DFT results

formula, space group, case, method, remark, result
AlInSb₂, R3m, under biaxial strain of +0.75% in the (0001) plane, B3PW91, -, calculated min. direct gap 1.306 eV
Cs2MgCl4, Pnma, -, r²SCAN and r²SCAN+rVV10, -, static relative permittivity 7.2
La₂Ni₂Zn, P4/mbm, -, r2SCAN, -, unscreened free-carrier plasma energy ħω_p 3.69 eV; lowest unscreened intraband plasma energy over electric-field directions 3.53 eV; lowest plasmon frequency 12.11 eV; LSPR quality factor −ε′/ε″ (λ = 633 nm) 0.27; solar absorptance of an opaque sample 36 %; VLT (10 nm film) 22 %
ZrTi2Pt2NiGe3, Cm, -, r2SCAN, -, effective mass of electrons 1.20 m₀
CaMnNbO₆Sr, I-4m2, -, r²SCAN+U shifted to the HSE06 gap, -, n(E ⊥ c) at 589 nm 2.24; index of refraction for c-polarized light (589 nm) 2.09
cubic antiperovskite IK₃O, -, T = 300 K, r²SCAN+rVV10, -, ω at 50% κ_ph accumulation 51 1/cm; ω at 90% κ_ph accumulation 189 1/cm
C₃₀H₂₈Cu₂N₆O₁₂, P-1, -, HSE06, -, calculated E_g 3.39 eV
CaCl₂I₂Rb₂, I4/mmm, under biaxial strain of +1% in the (001) plane, r2SCAN, -, lowest optical phonon frequency at Γ (imaginary shown as negative) 32.74 1/cm; ε_∞ (isotropic average) 2.762; mean long-wavelength refractive index 1.662; birefringence Δn (n_e − n_o) 0.037
CaP₂Sr₂, Ibam, vacancy on the phosphorus sublattice (V_P), DD-RSH-CAM, -, (3+/2+) triple donor level above the valence band 0.00 eV; (3+/2+) triple donor level below the conduction band 2.24 eV; (2+/+) double donor level above the valence band 0.86 eV; (2+/+) double donor level below the conduction band 1.38 eV; (+/0) donor level above the valence band 1.81 eV; donor ionization energy (+/0) 0.43 eV
Al₂Ge₄Mn₆Sc, P-6m2, magnetic moments reversed on every other (10-11) plane, PBEsol, -, magnetic moment 0.00 μB per atom
SrSiO3, P-1, interstitial Sr, r²SCAN with HSE06 band edges, further charges may be stable, (2+/+) double donor level above the valence band 4.73 eV; (2+/+) double donor level below the conduction band 1.46 eV; (+/0) donor level above the valence band 5.71 eV; donor ionization energy (+/0) 0.48 eV
Na3Ce2MnS6, C2/m, -, r2SCAN, -, magnetic moment at the Ce site 0.59 Bohr magnetons; magnetic moment at the Mn site 4.44 Bohr magnetons
Zr2NiPd3Al2, P3m1, -, r2SCAN, -, wavelength of the reflectance dip 670 nm; reflectivity at the dip wavelength 36 %
Ba₃Bi₂O₉Pu, P-3m1, -, r2SCAN, -, effective mass of electrons 18.00 m₀
LaMo₄O₁₄Y₃, P-1, -, r²SCAN+U, -, elastic shear modulus 90.9 GPa; E-modulus 236 GPa; Poisson's ratio ν 0.30; crystal density 6.02 g/cm^3; hydrostatic bulk modulus 192 GPa; universal elastic anisotropy index 0.03
FePdCl6, C2/c, -, r²SCAN+U+rVV10 shifted to the HSE06 gap, -, n(589 nm) at 17° from c 2.33; principal refractive index at 589 nm (19° from a) 2.49; refractive index for 589 nm light polarised parallel to the b-axis 2.59
GaGe₃Pt₄Y₂, P-4m2, -, r2SCAN, -, "n(Ga 4p) per atom summed over filled states 2.3; gallium 4p band centre (filled states only, Fermi level at zero) -3.87 eV; n(Ge 4s) per atom summed over filled states 1.4; germanium 4s band centre (filled states only, Fermi level at zero) -9.69 eV; n(Ge 4p) per atom summed over filled states 2.9; germanium 4p band centre (filled states only, Fermi level at zero) -4.19 eV"
Na₂PPd, Cmcm, -, r2SCAN, -, ε_2 at 0.5 eV excluding the intraband (Drude) term 17; ε_2 at 0.75 eV excluding the intraband (Drude) term 9.4; ε_2 at 1 eV excluding the intraband (Drude) term 4.6; ε_2 at 1.25 eV excluding the intraband (Drude) term 3.2; ε_2 at 1.5 eV excluding the intraband (Drude) term 4.3; ε_2 at 2 eV excluding the intraband (Drude) term 4.9
AsS₃Sr, P1, -, r²SCAN+rVV10, -, valence-band separation E_v1 − E_v2 0.24 eV
GeLaO₅Sc, C2/c, p-type carriers, r²SCAN+SOC, -, highest power factor normalised by the relaxation time at 300 K 16 ×10¹⁰ W/(m K² s); highest power factor normalised by the relaxation time at 600 K 29 ×10¹⁰ W/(m K² s); highest power factor normalised by the relaxation time at 900 K 29 ×10¹⁰ W/(m K² s)
Ca3Mg2Ag7, R-3m, -, r2SCAN, -, calculated E_g 0.00 eV
CdHg₂S₂Se, Cm, -, r2SCAN, -, elastic shear modulus 15 GPa; E-modulus 41 GPa
ZnGa2SiN4, I-42m, on the lattice of ZnGa2GeN4, TASK, -, calculated min. direct gap 3.381 eV
CoNb, Pnma, -, r2SCAN, "The state that began with all its spins parallel has lost its moments, and lies 40 meV per spin above this order in r2SCAN, which is far less than parallel spins do in the model. So its spins don't follow the model, and none of these values can be relied on", Néel temperature 296 K; mean-field ordering temperature 376 K; T_CW -510 K; magnon bandwidth 281 meV; spin-wave velocity along the fastest direction 120 km s⁻¹; minimum magnon velocity v_min 93 km s⁻¹
EuAcAl3O7, P21, -, r2SCAN, -, mean Bader basin volume V_Bader of Eu 19.0 Å3; mean Bader basin volume V_Bader of Al 3.5 Å3; mean Bader basin volume V_Bader of Ac 21.4 Å3; mean Bader basin volume V_Bader of O 16.6 Å3
ErS₂Tl (10-14), R-3m, "outermost layer S, subsurface TlEr, from the bulk band edges", r²SCAN+rVV10, 4f levels left out, surface electron affinity (EA) 2.78 eV
Mg4CoO5, P-1, -, HSE06, -, calculated minimum vertical gap between the valence and conduction bands 4.47 eV
luzonite AlAs₄Ga₃, P-43m, "silicon on the aluminum site (Si_Al), optimal growth conditions for forming the defect", r²SCAN with HSE06 band edges, -, formation energy (E_F = E_g/2) 0.33 eV
Ag₃BiCd₂O₆, C2/m, "ε_biax = -3% in the (010) plane, all other strains zero", r2SCAN, -, lowest optical phonon frequency at Γ (imaginary shown as negative) 22.06 1/cm
CeCo₂CmO₆, P2₁, -, r²SCAN+U, -, energy above the convex hull 67 meV per atom; crystal density 8.53 g/cm^3; net magnetic moment 6 μB per formula unit
LiLa2AgO2Te2, P-4m2, -, MACE-MPA-0 (machine-learned potential), without LO-TO splitting, highest Γ-point phonon frequency 425 1/cm
CNNaS, Pnma, -, r2SCAN, -, average Na vibrational frequency ω_av 156 1/cm; average C vibrational frequency ω_av 748 1/cm; average N vibrational frequency ω_av 534 1/cm; average S vibrational frequency ω_av 226 1/cm